Simulation summary

Task: estimate the r2SCAN result for tetragonal Nb2MoPd (P4/mmm, tetragonal).
Answer: volume of the conventional unit cell 66.70 Å³, number of formula units Z 1 and volume per atom 16.67 Å³

Task: estimate the SevenNet-0 (machine-learned potential) result for orthorhombic copper indium telluride (Pmn21, orthorhombic).
Answer: unit-cell volume (Z = 2) 249.7 Å³ and volume per atom 31.21 Å³

Q: What does LDA give for rhombohedral MgZrN2 (R-3m, rhombohedral)?
A: The unit cell volume (hexagonal axes, Z = 3) is 131.8 Å³.

Q: What does r2SCAN give for trigonal Ac3ScP2N6 (P-3m1, trigonal)?
A: The unit cell volume (12 atoms) is 188.9 Å³.

Task: estimate the r2SCAN result for orthorhombic TiPd5Hg2 (Immm, orthorhombic).
Answer: cell volume V (Z = 2) 258.6 Å³ and volume per atom 16.16 Å³

Q: What does r2SCAN+D3(BJ) give for rhombohedral Mg2BiSbO6 (R-3, rhombohedral)?
A: The volume of the unit cell (hexagonal axes, 30 atoms) is 390.8 Å³.

Q: What does r2SCAN+rVV10 give for orthorhombic Hg3STe2 (Imm2, orthorhombic)?
A: The unit cell volume (12 atoms) is 377.3 Å³.

Q: What does r2SCAN+U give for triclinic Ra2NpAmO6 (P-1, triclinic)?
A: The unit cell volume (10 atoms) is 175.8 Å³.

Task: estimate the r2SCAN result for rhombohedral Co2Ag3 (R-3m, rhombohedral).
Answer: unit cell volume (hexagonal axes) 224.7 Å³ and number of formula units Z 3

Q: What does r2SCAN give for rhombohedral LaAlO3 (R-3c)?
A: The unit cell volume (hexagonal axes, 30 atoms) is 326.4 Å³.

Q: What does r2SCAN+rVV10 give for trigonal MgBeZnAs2 (P3m1, trigonal)?
A: The unit cell volume (Z = 1) is 87.15 Å³ and the volume per atom is 17.43 Å³.

Q: What does r2SCAN give for Al (Fm-3m)?
A: The unit-cell volume (4 atoms) is 63.21 Å³.

Q: What does r2SCAN give for orthorhombic Li5AgCu (Imm2, orthorhombic)?
A: The unit cell volume (Z = 2) is 220.7 Å³.

Q: What does r2SCAN give for monoclinic V8WMo4 (Cm, monoclinic)?
A: The cell volume is 370.2 Å³, the number of atoms in the cell is 26 and the volume per atom is 14.24 Å³.

Q: What does PET-MAD-S 1.6 (machine-learned potential) give for TiW2Re4 (I4mm)?
A: The unit-cell volume is 212.8 Å³ and the number of formula units Z is 2.

Q: What does r2SCAN give for hexagonal SrRh6Ge4 (P-6m2, hexagonal)?
A: The unit cell volume is 172.9 Å³ and the number of atoms in the cell is 11.